DFT results

1. monoclinic FeO7P2Rb (P21/c): r2SCAN+U elastic stiffness constant C11 90.0 GPa, elastic stiffness constant C12 33.6 GPa, elastic stiffness constant C13 34.6 GPa, elastic stiffness constant C22 116 GPa, elastic stiffness constant C23 36.8 GPa, elastic stiffness constant C33 135 GPa
2. monoclinic AgMg2O6W (P21/c): r²SCAN elastic stiffness constant C46 -6.7 GPa
3. BaPtCuSb2 (P4/nmm): r²SCAN elastic stiffness constant C11 114 GPa, elastic stiffness constant C12 55.1 GPa, elastic stiffness constant C13 57.5 GPa, elastic stiffness constant C33 121 GPa, elastic stiffness constant C44 34.9 GPa, elastic stiffness constant C66 34.1 GPa
4. monoclinic Cu2NiSn4 (C2/m): r²SCAN elastic stiffness constant C44 50.1 GPa, elastic stiffness constant C55 32.2 GPa, elastic stiffness constant C66 44.7 GPa, elastic stiffness constant C15 -17.2 GPa, elastic stiffness constant C25 4.4 GPa, elastic stiffness constant C35 -7.9 GPa
5. triclinic La5MnO16Os3 (P-1): r2SCAN+U elastic stiffness constant C44 68.7 GPa, elastic stiffness constant C55 74.0 GPa, elastic stiffness constant C66 68.5 GPa, elastic stiffness constant C14 3.7 GPa, elastic stiffness constant C15 7.4 GPa, elastic stiffness constant C16 -10.3 GPa
6. hexagonal Ag4BaMg6 (P-6m2): r²SCAN elastic stiffness constant C11 60.5 GPa, elastic stiffness constant C12 41.4 GPa, elastic stiffness constant C13 41.0 GPa, elastic stiffness constant C33 58.3 GPa, elastic stiffness constant C44 17.4 GPa
7. Y2O2(SO4) (C2/c): r²SCAN elastic stiffness constant C46 -2.0 GPa
8. monoclinic CdP4 (P21/c): r²SCAN elastic stiffness constant C46 -1.9 GPa
9. monoclinic C16H17N (P21): r2SCAN+rVV10 elastic stiffness constant C46 2.4 GPa
10. orthorhombic AgIn4PdSr2 (Amm2): r²SCAN elastic stiffness constant C11 79.7 GPa, elastic stiffness constant C12 47.8 GPa, elastic stiffness constant C13 21.7 GPa, elastic stiffness constant C22 94.3 GPa, elastic stiffness constant C23 40.6 GPa, elastic stiffness constant C33 59.9 GPa
11. tetragonal CuMg14NiO16 (P4/mmm): r2SCAN+U elastic stiffness constant C11 305 GPa, elastic stiffness constant C12 96.6 GPa, elastic stiffness constant C13 107 GPa, elastic stiffness constant C33 300 GPa, elastic stiffness constant C44 145 GPa, elastic stiffness constant C66 144 GPa
12. monoclinic InLiMo2O8 (C2/c): r²SCAN elastic stiffness constant C44 65.3 GPa, elastic stiffness constant C55 61.7 GPa, elastic stiffness constant C66 49.2 GPa, elastic stiffness constant C15 3.8 GPa, elastic stiffness constant C25 -6.2 GPa, elastic stiffness constant C35 17.9 GPa
13. tetragonal BGeLiO4 (I-4): r²SCAN elastic stiffness constant C16 -3.1 GPa
14. monoclinic CoCrS3 (P21/m): r²SCAN elastic stiffness constant C44 54.5 GPa, elastic stiffness constant C55 36.0 GPa, elastic stiffness constant C66 55.5 GPa, elastic stiffness constant C15 5.8 GPa, elastic stiffness constant C25 9.7 GPa, elastic stiffness constant C35 24.7 GPa
15. tetragonal Mg6YZn2 (P4/mmm): r²SCAN (remark: elastically unstable) elastic stiffness constant C11 37.6 GPa, elastic stiffness constant C12 62.4 GPa, elastic stiffness constant C13 45.1 GPa, elastic stiffness constant C33 59.6 GPa, elastic stiffness constant C44 35.1 GPa, elastic stiffness constant C66 46.2 GPa
16. monoclinic O5TeZr (C2/c): r²SCAN elastic stiffness constant C44 96.4 GPa, elastic stiffness constant C55 177 GPa, elastic stiffness constant C66 63.0 GPa, elastic stiffness constant C15 160 GPa, elastic stiffness constant C25 -52.4 GPa, elastic stiffness constant C35 -29.5 GPa